Q: What does r²SCAN+U give for Sr₂MnHfO₆ (space group C2/m)?
A: The calculated band gap is 2.33 eV.

Q: What does HSE06 give for UTiBr6 (space group C2/m)?
A: The calculated band gap is 1.22 eV.